First-principles data

| Formula | Symmetry | Theory | Result |
|---|---|---|---|
| monoclinic Pd$_{8}$Ge$_{2}$P | C2/m, #12 | r²SCAN | elastic tensor component C$_{46}$ 16.1 GPa |
| K3VMo3O13·2H2O | C2/m | r²SCAN | elastic tensor component C$_{44}$ 14.9 GPa; elastic tensor component C$_{55}$ 17.3 GPa; elastic tensor component C$_{66}$ 19.9 GPa; elastic tensor component C$_{15}$ -0.7 GPa; elastic tensor component C$_{25}$ 3.1 GPa; elastic tensor component C$_{35}$ -6.9 GPa |
| CaGe2O5 | Pbam | r²SCAN | elastic tensor component C$_{44}$ 86.9 GPa; elastic tensor component C$_{55}$ 84.7 GPa; elastic tensor component C$_{66}$ 94.8 GPa |
| Mn3Fe4V6O24 | P-1 | r2SCAN+U | elastic tensor component C$_{45}$ 0.2 GPa; elastic tensor component C$_{46}$ -4.0 GPa; elastic tensor component C$_{56}$ 2.0 GPa |
| hexagonal nickel polonide | P6$_{3}$/mmc, #194 | r²SCAN | elastic tensor component C$_{11}$ 144 GPa; elastic tensor component C$_{12}$ 81.7 GPa; elastic tensor component C$_{13}$ 69.8 GPa; elastic tensor component C$_{33}$ 133 GPa; elastic tensor component C$_{44}$ 34.0 GPa |
| SrAg2MnS4 | I-42m | r²SCAN | elastic tensor component C$_{11}$ 99.2 GPa; elastic tensor component C$_{12}$ 73.9 GPa; elastic tensor component C$_{13}$ 37.4 GPa; elastic tensor component C$_{33}$ 38.1 GPa; elastic tensor component C$_{44}$ 12.6 GPa; elastic tensor component C$_{66}$ 26.4 GPa |
| hexagonal ScCu$_{3}$Al$_{2}$ | P6$_{3}$/mmc, #194 | r²SCAN | elastic tensor component C$_{11}$ 221 GPa; elastic tensor component C$_{12}$ 96.9 GPa; elastic tensor component C$_{13}$ 60.1 GPa; elastic tensor component C$_{33}$ 192 GPa; elastic tensor component C$_{44}$ 71.7 GPa |
| trigonal Rh$_{2}$Ir$_{2}$Cu | P$\bar{3}$m1, #164 | r²SCAN | elastic tensor component C$_{11}$ 505 GPa; elastic tensor component C$_{12}$ 180 GPa; elastic tensor component C$_{13}$ 171 GPa; elastic tensor component C$_{33}$ 470 GPa; elastic tensor component C$_{44}$ 93.9 GPa; elastic tensor component C$_{14}$ -13.7 GPa |
| KCeSiS4 | P21 | r2SCAN+rVV10 and HSE06 | elastic tensor component C$_{44}$ 11.3 GPa; elastic tensor component C$_{55}$ 15.3 GPa; elastic tensor component C$_{66}$ 14.8 GPa; elastic tensor component C$_{15}$ -10.7 GPa; elastic tensor component C$_{25}$ 1.0 GPa; elastic tensor component C$_{35}$ 0.3 GPa |
| Y2Co2Zn | C2/c | r²SCAN | elastic tensor component C$_{44}$ 31.8 GPa; elastic tensor component C$_{55}$ 37.8 GPa; elastic tensor component C$_{66}$ 33.8 GPa; elastic tensor component C$_{15}$ -17.1 GPa; elastic tensor component C$_{25}$ -0.4 GPa; elastic tensor component C$_{35}$ 1.9 GPa |
| monoclinic Zr$_{3}$Sn$_{2}$Se$_{8}$ | C2/m, #12 | r2SCAN+rVV10 | elastic tensor component C$_{46}$ 3.5 GPa |
| TiMo2Ge6 | C222 | r²SCAN | elastic tensor component C$_{11}$ 282 GPa; elastic tensor component C$_{12}$ 70.3 GPa; elastic tensor component C$_{13}$ 90.2 GPa; elastic tensor component C$_{22}$ 289 GPa; elastic tensor component C$_{23}$ 78.7 GPa; elastic tensor component C$_{33}$ 387 GPa |
| trigonal HfNiCuAl | P$\bar{3}$m1, #164 | r²SCAN | elastic tensor component C$_{11}$ 277 GPa; elastic tensor component C$_{12}$ 103 GPa; elastic tensor component C$_{13}$ 93.7 GPa; elastic tensor component C$_{33}$ 267 GPa; elastic tensor component C$_{44}$ 80.3 GPa; elastic tensor component C$_{14}$ -13.2 GPa |
| Sc2Pt9Sb | P4/mmm | r²SCAN | elastic tensor component C$_{11}$ 299 GPa; elastic tensor component C$_{12}$ 180 GPa; elastic tensor component C$_{13}$ 173 GPa; elastic tensor component C$_{33}$ 289 GPa; elastic tensor component C$_{44}$ 81.7 GPa; elastic tensor component C$_{66}$ 102 GPa |
| MgNiPt2O6 | Cmmm | r2SCAN+U | elastic tensor component C$_{44}$ 34.2 GPa; elastic tensor component C$_{55}$ 65.9 GPa; elastic tensor component C$_{66}$ 106 GPa |
| orthorhombic Ta$_{6}$W$_{5}$Ir | Immm, #71 | r²SCAN | elastic tensor component C$_{44}$ 103 GPa; elastic tensor component C$_{55}$ 132 GPa; elastic tensor component C$_{66}$ 103 GPa |